r2SCAN predicts that orthorhombic TiTl2O3 in No. 62 (300 K) has a median mean free path (MFP) of heat-conducting phonons of 4.5 nm, a v_median of heat-carrying phonons of 1.2 km/s and a median lifetime of heat-carrying phonons of 5.9 ps.
r2SCAN gives orthorhombic ScTeO3F in No. 52 (300 K) a median mean free path (MFP) of heat-conducting phonons of 7.1 nm, a v_median of heat-carrying phonons of 2.2 km/s and a median lifetime of heat-carrying phonons of 3.3 ps.
r2SCAN gives rhombohedral CuLuO2 in No. 166 (300 K) a median mean free path (MFP) of heat-conducting phonons of 170 nm, a v_median of heat-carrying phonons of 2.9 km/s and a median lifetime of heat-carrying phonons of 48 ps.
r2SCAN+rVV10 gives orthorhombic ZnBa2S3 in No. 62 (300 K) a median mean free path (MFP) of heat-conducting phonons of 33 nm, a v_median of heat-carrying phonons of 2.2 km/s and a median lifetime of heat-carrying phonons of 14 ps.
r2SCAN+rVV10 gives Cu(O2)F in C2221 (at 300 K) a median mean free path (MFP) of heat-conducting phonons of 22 nm, a v_median of heat-carrying phonons of 3.3 km/s and a median lifetime of heat-carrying phonons of 6.6 ps.
r2SCAN predicts that tetragonal Zn2GeSiP4 in No. 82 (600 K) has a median mean free path (MFP) of heat-conducting phonons of 270 nm, a v_median of heat-carrying phonons of 3.4 km/s and a median lifetime of heat-carrying phonons of 65 ps.
r2SCAN predicts that BaMg3(CO3)4 in R32 (at 600 K) has a median mean free path (MFP) of heat-conducting phonons of 2.4 nm, a v_median of heat-carrying phonons of 2.6 km/s and a median lifetime of heat-carrying phonons of 1.1 ps.
r2SCAN+rVV10 predicts that rhombohedral TlSbTe2 in No. 166 (300 K) has a median mean free path (MFP) of heat-conducting phonons of 8.4 nm, a v_median of heat-carrying phonons of 1.6 km/s and a median lifetime of heat-carrying phonons of 5.4 ps.
r2SCAN gives monoclinic HfK2F6 in No. 15 (300 K) a median mean free path (MFP) of heat-conducting phonons of 4.0 nm, a v_median of heat-carrying phonons of 2.0 km/s and a median lifetime of heat-carrying phonons of 2.1 ps.
r2SCAN+rVV10 gives BiScTe3 in R3m (at 300 K) a median mean free path (MFP) of heat-conducting phonons of 35 nm, a v_median of heat-carrying phonons of 1.5 km/s and a median lifetime of heat-carrying phonons of 22 ps.
r2SCAN+rVV10 gives monoclinic YCe2Rb3Te6 in No. 12 (300 K) a median mean free path (MFP) of heat-conducting phonons of 17 nm, a v_median of heat-carrying phonons of 1.5 km/s and a median lifetime of heat-carrying phonons of 11 ps.
r2SCAN+rVV10 gives alpha-V2O5 (300 K) a median mean free path (MFP) of heat-conducting phonons of 15 nm, a v_median of heat-carrying phonons of 3.3 km/s and a median lifetime of heat-carrying phonons of 4.7 ps.
r2SCAN gives tetragonal MoEuO4 in No. 88 (300 K) a median mean free path (MFP) of heat-conducting phonons of 17 nm, a v_median of heat-carrying phonons of 2.4 km/s and a median lifetime of heat-carrying phonons of 6.2 ps.
r2SCAN+rVV10 predicts that monoclinic As2TeSe2 in No. 12 (300 K) has a median mean free path (MFP) of heat-conducting phonons of 9.6 nm, a v_median of heat-carrying phonons of 1.6 km/s and a median lifetime of heat-carrying phonons of 6.3 ps.
r2SCAN gives cubic InCo4CuSe8 in No. 216 (600 K) a median mean free path (MFP) of heat-conducting phonons of 41 nm, a v_median of heat-carrying phonons of 2.4 km/s and a median lifetime of heat-carrying phonons of 16 ps.
r2SCAN gives trigonal Na2SO3 in No. 147 (300 K) a median mean free path (MFP) of heat-conducting phonons of 3.8 nm and a v_median of heat-carrying phonons of 2.6 km/s.
r2SCAN gives trigonal In2TeO6 in No. 150 (600 K) a median mean free path (MFP) of heat-conducting phonons of 43 nm, a v_median of heat-carrying phonons of 3.0 km/s and a median lifetime of heat-carrying phonons of 11 ps.
r2SCAN predicts that triclinic BiY3O7 in No. 2 (300 K) has a median mean free path (MFP) of heat-conducting phonons of 49 nm, a v_median of heat-carrying phonons of 3.2 km/s and a median lifetime of heat-carrying phonons of 13 ps.
r2SCAN gives rhombohedral Hf3K2OF12 in No. 166 (300 K) a median mean free path (MFP) of heat-conducting phonons of 18 nm, a v_median of heat-carrying phonons of 2.3 km/s and a median lifetime of heat-carrying phonons of 6.2 ps.
r2SCAN gives InGaN2 in I-42d (at 600 K) a median mean free path (MFP) of heat-conducting phonons of 81 nm, a v_median of heat-carrying phonons of 3.3 km/s and a median lifetime of heat-carrying phonons of 25 ps.
r2SCAN predicts that HfZr3O8 in P-1 (at 300 K) has a median mean free path (MFP) of heat-conducting phonons of 39 nm, a v_median of heat-carrying phonons of 3.4 km/s and a median lifetime of heat-carrying phonons of 10 ps.
r2SCAN+U gives monoclinic Ni2CaO4 in No. 13 (300 K) a median mean free path (MFP) of heat-conducting phonons of 38 nm, a v_median of heat-carrying phonons of 4.1 km/s and a median lifetime of heat-carrying phonons of 8.6 ps.
r2SCAN+rVV10 gives trigonal CaBa2Se3 in No. 164 (300 K) a median mean free path (MFP) of heat-conducting phonons of 23 nm, a v_median of heat-carrying phonons of 1.8 km/s and a median lifetime of heat-carrying phonons of 13 ps.
r2SCAN predicts that monoclinic CaP2S6 in No. 15 (300 K) has a median mean free path (MFP) of heat-conducting phonons of 4.7 nm, a v_median of heat-carrying phonons of 2.0 km/s and a median lifetime of heat-carrying phonons of 2.6 ps.